{"compound": "FeCoSi2", "space_group": "Fm-3m", "method": "r2SCAN", "cell volume [Å³]": 165.4, "number of formula units Z": 4, "volume per atom [Å³]": 10.34}
{"compound": "TiV2Co9", "space_group": "P-3m1", "method": "r2SCAN", "volume of the conventional unit cell (Z = 1) [Å³]": 133.1}
{"compound": "B4 ZnO", "method": "r²SCANh", "volume of the unit cell (4 atoms) [Å³]": 46.96}
{"compound": "TaNiSi", "space_group": "Pnma", "method": "MACE-MPA-0 (machine-learned potential)", "conventional cell volume [Å³]": 160.3, "number of formula units Z": 4}
{"compound": "L12 ZrAl3", "space_group": "Pm-3m", "method": "r2SCAN", "volume of the conventional unit cell (Z = 1) [Å³]": 68.04, "volume per atom [Å³]": 17.01}
{"compound": "ordered In0.75Al0.25Sb", "space_group": "Pm", "method": "SevenNet-l3i5 (machine-learned potential)", "conventional cell volume (16 atoms) [Å³]": 557.6}
{"compound": "CsNa9Lu10O20", "space_group": "I-4", "method": "HSE06", "volume of the conventional unit cell (80 atoms) [Å³]": 1076, "volume per atom [Å³]": 13.45}
{"compound": "Sr2Pd3AuBi4", "space_group": "P-4m2", "method": "HISS", "unit-cell volume (Z = 1) [Å³]": 258.5}
{"compound": "LiCrAsI", "space_group": "P3m1", "method": "PBEsol+U", "unit cell volume (Z = 1) [Å³]": 86.40}
{"compound": "Mn3Sn2S2", "space_group": "R-3m", "method": "r2SCAN", "volume of the unit cell (hexagonal axes, 21 atoms) [Å³]": 407.4}
{"compound": "ordered Cd0.75Hg0.25S", "space_group": "P-4m2", "method": "Stillinger-Weber (force field)", "unit-cell volume [Å³]": 199.3, "number of atoms in the cell": 8}
{"compound": "cubic spinel Zn2GeO4", "method": "r²SCAN+D3(BJ)-ATM", "volume of the conventional unit cell (56 atoms) [Å³]": 574.3}
{"compound": "Ba2UO2F6", "space_group": "P-1", "method": "r2SCAN", "unit-cell volume (Z = 1) [Å³]": 178.1}
{"compound": "Ba2SnF8", "space_group": "C2/m", "method": "r2SCAN", "unit cell volume (22 atoms) [Å³]": 404.1}
{"compound": "Hf3PtSe8", "space_group": "P1", "method": "rev-vdW-DF2", "conventional cell volume (Z = 2) [Å³]": 577.9}
{"compound": "K3Cu3Sb2", "space_group": "I-43m", "method": "r²SCAN+rVV10", "unit cell volume [Å³]": 905.6, "number of formula units Z": 4}
{"compound": "Sr3TiSnO7", "space_group": "I4mm", "method": "r2SCAN", "conventional cell volume [Å³]": 326.0, "number of atoms in the cell": 24}
{"compound": "NbHf2MoC4", "space_group": "Cmm2", "method": "PBE", "unit cell volume (16 atoms) [Å³]": 192.9}
{"compound": "Co3AlCu2", "space_group": "Amm2", "method": "MACE-MPA-0 (machine-learned potential)", "volume of the conventional unit cell (12 atoms) [Å³]": 139.4}
{"compound": "ZrTiAs2", "space_group": "R-3m", "method": "r²SCAN+SOC", "unit cell volume (hexagonal axes) [Å³]": 225.8, "number of formula units Z": 3}
{"compound": "Sr2PbMoO6", "space_group": "Cmc21", "method": "r2SCAN", "cell volume (40 atoms) [Å³]": 743.6}
{"compound": "Hf2GaN", "space_group": "P6_3/mmc", "method": "GAM", "conventional cell volume (8 atoms) [Å³]": 124.8}
{"compound": "Ir2PdMg3", "space_group": "Cmmm", "method": "MS0", "unit-cell volume [Å³]": 177.4, "number of atoms in the cell": 12, "volume per atom [Å³]": 14.79}
{"compound": "NbSi2CGe2", "space_group": "Imm2", "method": "PET-OMat-S (machine-learned potential)", "unit-cell volume [Å³]": 215.2, "number of atoms in the cell": 12}
{"compound": "MnRu5Si4", "space_group": "P4/mmm", "method": "HSE06", "remark": "not the ground state", "cell volume V (Z = 1) [Å³]": 125.8}
{"compound": "V6Cr5Ga", "space_group": "Immm", "method": "PBEsol", "unit cell volume [Å³]": 292.2, "number of atoms in the cell": 24, "volume per atom [Å³]": 12.17}
{"compound": "HgCdSTe", "space_group": "R3m", "method": "PBEsol", "unit cell volume (hexagonal axes) [Å³]": 356.0, "number of formula units Z": 3, "volume per atom [Å³]": 29.66}
{"compound": "Ti2NbVSi4", "space_group": "Pmm2", "method": "PBE", "unit-cell volume [Å³]": 117.0, "number of formula units Z": 1}
{"compound": "Y5CS5", "space_group": "C2/m", "method": "r2SCAN", "unit cell volume [Å³]": 486.8, "number of formula units Z": 2, "volume per atom [Å³]": 22.13}
{"compound": "BaAlBr6", "space_group": "Fm-3m", "method": "r²SCAN-L", "cell volume V [Å³]": 1432, "number of atoms in the cell": 32, "volume per atom [Å³]": 44.76}
{"compound": "Li2ScGaCl6", "space_group": "R3", "method": "r2SCAN", "volume of the conventional unit cell (hexagonal axes) [Å³]": 688.5, "number of atoms in the cell": 30}
{"compound": "LaAlTe", "space_group": "Cmcm", "method": "r²SCAN+rVV10", "cell volume V (12 atoms) [Å³]": 343.8}